r2SCAN+rVV10 gives NbMoO5Br [Cm] a net moment of 0.00 μB/atom. r²SCAN gives CuVO2F2 [P2_1/c] a net moment of 0.12 μB/atom. HSE06 predicts that Sc2(BO3)F3 [R32] has a net moment of 0.00 μB/atom. r2SCAN+rVV10 gives NaLiSbBr4 [I-4m2] (remark: the magnetic order is undecided) a net moment of 0.00 μB/atom.